Computed values

We ran HSE06 on CuSbF7 [Imma] and found that its max. abs. magnetic moment per Cu atom (within atomic spheres) is 0.82 Bohr magnetons.

When ZnNi2TeO6 [Pnnm] is calculated with HSE06, the max. abs. magnetic moment per Ni atom (within atomic spheres) is 1.71 Bohr magnetons.

We ran HSE06 on V2OF5 [P1] and found that its max. abs. magnetic moment per V atom (within atomic spheres) is 1.47 Bohr magnetons and its max. abs. magnetic moment per O atom (within atomic spheres) is 0.17 Bohr magnetons.

We ran HSE06 on Ac5Nb2O12 [C2/m] and found that its max. abs. magnetic moment per Nb atom (within atomic spheres) is 0.21 Bohr magnetons.